Calculated properties

cubic BaSnO3 (Pm-3m) was studied in RPBE, where its cell volume V equals 74.90 Å³ and its number of atoms in the cell equals 5.
Within DFT (r2SCAN), orthorhombic PtSb2 (Pnnm, orthorhombic) is found to have a cell volume V of 143.0 Å³ and a number of formula units Z of 2.
Within DFT (r2SCAN), tetragonal CdZnO2 (I-42d, tetragonal) is found to have a cell volume V of 221.3 Å³, a number of atoms in the cell of 16 and a volume per atom of 13.83 Å³.
monoclinic CsH3Cd2S2O10 (C2/m, monoclinic) was studied in AM05, where its cell volume V (36 atoms) equals 475.3 Å³.
Within r2SCAN+rVV10, hexagonal Ni3AgAs3 (P63/m, hexagonal) is found to have a cell volume V of 416.1 Å³, a number of formula units Z of 4 and a volume per atom of 14.86 Å³.
Within OFR2, cubic NbN (Fm-3m, cubic) is found to have a cell volume V (8 atoms) of 85.20 Å³ and a volume per atom of 10.65 Å³.
Within r2SCAN+D3(BJ), orthorhombic Sn3ZnO4 (Amm2, orthorhombic) is found to have a cell volume V (Z = 2) of 274.5 Å³ and a volume per atom of 17.16 Å³.
tetragonal TlGaSe2 (I4/mcm, tetragonal) was studied in revTPSS, where its cell volume V equals 413.5 Å³ and its number of formula units Z equals 4.
pyrochlore Nd2Sn2O7 was studied in DFT (r2SCAN), where its cell volume V equals 1197 Å³ and its number of atoms in the cell equals 88.
triclinic GaAlSTeSe (P1, triclinic) was studied in hybrid DFT (HSE06), where its cell volume V (Z = 2) equals 270.4 Å³.
orthorhombic CsCu2I3 (Cmcm, orthorhombic) was studied in DFT (PBEsol), where its cell volume V equals 828.5 Å³ and its number of atoms in the cell equals 24.
Ag2Ir5 (I4/mmm) was studied in PET-OMat-S (machine-learned potential), where its cell volume V equals 215.2 Å³, its number of atoms in the cell equals 14 and its volume per atom equals 15.37 Å³.
tetragonal ScZrRuRh (P4mm, tetragonal) was studied in DFT (r2SCAN), where its cell volume V equals 68.04 Å³, its number of formula units Z equals 1 and its volume per atom equals 17.01 Å³.
tetragonal LaRuIn5 (P4/mmm, tetragonal) was studied in DFT (r2SCAN), where its cell volume V equals 169.6 Å³ and its number of formula units Z equals 1.
Within DFT (r2SCAN), hexagonal SmCo3B2 (P6/mmm, hexagonal) is found to have a cell volume V (6 atoms) of 66.06 Å³ and a volume per atom of 11.01 Å³.
Within DFT (r2SCAN), tetragonal HfNbN (P4/nmm, tetragonal) is found to have a cell volume V of 84.30 Å³ and a number of atoms in the cell of 6.
HfNiGe2 (P4/nmm) was studied in hybrid DFT (HSE06), where its cell volume V equals 126.8 Å³ and its number of formula units Z equals 2.
Within PET-OMat-S (machine-learned potential), trigonal GaBP2 (P3m1, trigonal) is found to have a cell volume V (4 atoms) of 64.06 Å³ and a volume per atom of 16.02 Å³.
monoclinic SnSi3 (Cm, monoclinic) was studied in DFT (LDA), where its cell volume V equals 180.7 Å³ and its number of formula units Z equals 2.
rhombohedral Y16Zr15GeO56 (R-3m, rhombohedral) was studied in DFT (r2SCAN), where its cell volume V (hexagonal axes) equals 3435 Å³, its number of atoms in the cell equals 264 and its volume per atom equals 13.01 Å³.
rhombohedral BiAlO3 (R-3c, rhombohedral) was studied in SevenNet-0 (machine-learned potential), where its cell volume V (hexagonal axes) equals 330.1 Å³ and its number of formula units Z equals 6.
orthorhombic Pd2Al (Pnma, orthorhombic) was studied in DFT (r2SCAN), where its cell volume V (Z = 4) equals 172.1 Å³.
Within EAM (force field), orthorhombic Au3Cu5 (Cmmm, orthorhombic) is found to have a cell volume V of 222.1 Å³ and a number of formula units Z of 2.
pyrite-type OsTe2 was studied in DFT (PBEsol), where its cell volume V equals 261.4 Å³ and its number of formula units Z equals 4.
Within LAK, trigonal Sr3SSe2 (P-3m1, trigonal) is found to have a cell volume V (Z = 1) of 182.2 Å³.
trigonal Hf3AuZn2 (P-3m1, trigonal) was studied in DFT (PBEsol), where its cell volume V equals 108.3 Å³ and its number of atoms in the cell equals 6.
MoF5 (C2/m) was studied in r2SCAN-L, where its cell volume V (Z = 8) equals 697.4 Å³.
Within hybrid DFT (HSE06), Hf4Zr3GeO16 (I-4m2) is found to have a cell volume V of 522.2 Å³, a number of atoms in the cell of 48 and a volume per atom of 10.88 Å³.
Within DFT (PBEsol), tetragonal CsSb4F13 (I-4, tetragonal) (remark: doubtful) is found to have a cell volume V of 613.2 Å³ and a number of atoms in the cell of 36.
tetragonal ZnCuO2 (P4/mmm, tetragonal) was studied in rVV10, where its cell volume V equals 40.05 Å³ and its number of formula units Z equals 1.
Within DFT (PBE), MgCdZn2O4 (Cm) is found to have a cell volume V of 214.7 Å³, a number of atoms in the cell of 16 and a volume per atom of 13.42 Å³.
Within rMS-RPBEl, tetragonal LaSc2Si3 (P4/mmm, tetragonal) is found to have a cell volume V of 121.8 Å³ and a number of atoms in the cell of 6.